Within HSE06, W on Hf's site next to a vacancy of Zr in HfZrO4 (Pc) (an ordered alloy) (remark: some electrons of W_Hf–v_Zr(-8) may be the host's own; W_Hf–v_Zr(-8) may not be converged; the host may rearrange around W_Hf–v_Zr(-8); a level of W_Hf–v_Zr may be missing; shallow levels aren't counted) is found to have a lowest stable net charge of -8 e.
Mg incorporated on the Hf sublattice next to Zr incorporated on the Hf sublattice in monoclinic hafnium(IV) oxide was studied in HSE06 (remark: shallow levels aren't counted), where its lowest stable net charge equals -2 e.
B incorporated on the Si sublattice next to N incorporated on the O sublattice in zircon-type hafnium(IV) silicate was studied in HSE06 (remark: shallow levels aren't counted), where its lowest stable net charge equals -2 e.
Within HSE06, Li incorporated on the Zn sublattice next to Li incorporated on the Zn sublattice in indium gallium zinc oxide (InGaZnO4) (P2/m) (ordered alloy phase) (remark: shallow levels aren't counted) is found to have a lowest stable net charge of -2 e.
Within HSE06, Ca on Zr's site next to Ca on Zr's site in monoclinic ZrO2 (P21/c) (remark: shallow levels aren't counted) is found to have a lowest stable net charge of -4 e.